Compound  Symmetry  Method  Remark  Result
Bi₂Mg₂Eu  No. 164  r²SCAN+rVV10  -  conventional cell volume (Z = 1) 153.9 Å³
Al₂MgS₄  No. 31  r²SCAN  -  conventional cell volume (14 atoms) 309.1 Å³; volume per atom 22.08 Å³
GaSc₂P  No. 63  optPBE-vdW  -  conventional cell volume 314.5 Å³; number of formula units Z 4
Ga₂SbB₃N₆  No. 156  PET-OMat-S (machine-learned potential)  -  conventional cell volume (12 atoms) 113.4 Å³; volume per atom 9.449 Å³
U2Ru3Ga  R-3m  r²SCAN  -  conventional cell volume (hexagonal axes, Z = 3) 308.5 Å³
LaIn4  Imma  r²SCAN  -  conventional cell volume 534.6 Å³; number of atoms in the cell 20
Mg3CrAl9Si5  P-62m  PBE  -  conventional cell volume 307.4 Å³; number of formula units Z 1
Pd₄SrSi  No. 191  r²SCAN  -  conventional cell volume 219.4 Å³; number of atoms in the cell 12
As₄SeO₇  No. 2  r²SCAN+D3(BJ)  -  conventional cell volume (24 atoms) 404.7 Å³; volume per atom 16.86 Å³
Ca2ScPt7P3  I-4m2  r²SCAN  -  conventional cell volume (Z = 2) 443.0 Å³
Al₃CuNiIr  No. 99  vdW-DF2  -  conventional cell volume 82.58 Å³; number of formula units Z 1; volume per atom 13.76 Å³
rock salt GeSe  -  PBE  -  conventional cell volume 183.4 Å³; number of formula units Z 4; volume per atom 22.93 Å³
MoNb₄Hf  No. 38  SevenNet-0 (machine-learned potential)  -  conventional cell volume 219.5 Å³; number of atoms in the cell 12; volume per atom 18.30 Å³
Zn₄FeHf₅  No. 123  SevenNet-l3i5 (machine-learned potential)  doubtful: it relaxed to a cell whose proportions differ from the given one's by over 8%  conventional cell volume (Z = 1) 175.6 Å³
Sn₂PtCaSi  No. 107  MS1  -  conventional cell volume 224.6 Å³; number of formula units Z 2; volume per atom 22.46 Å³
MoZrPBr  No. 25  LDA  -  conventional cell volume 74.61 Å³; number of formula units Z 1
ordered Mg₀.₅Zn₀.₅O  No. 156  r²SCAN  -  conventional cell volume (4 atoms) 47.26 Å³; volume per atom 11.81 Å³
Ga₂ZnSiS₆  No. 33  r²SCAN+rVV10  -  conventional cell volume 839.2 Å³; number of atoms in the cell 40; volume per atom 20.98 Å³
Ca₂SrN₂  No. 164  HSE06  -  conventional cell volume (5 atoms) 92.80 Å³
HfAl₂BaO₆  No. 155  LDA  -  conventional cell volume (hexagonal axes) 312.8 Å³; number of atoms in the cell 30
BaCu3O4  Cmmm  r²SCAN  -  conventional cell volume (16 atoms) 238.9 Å³
Fe₅NiRh₄  No. 156  PBEsol  -  conventional cell volume 123.0 Å³; number of atoms in the cell 10; volume per atom 12.30 Å³
MoSiGe  No. 153  LDA  -  conventional cell volume 123.9 Å³; number of atoms in the cell 9; volume per atom 13.76 Å³
CaGe2P2  C2/m  BEEF-vdW  -  conventional cell volume 219.6 Å³; number of formula units Z 2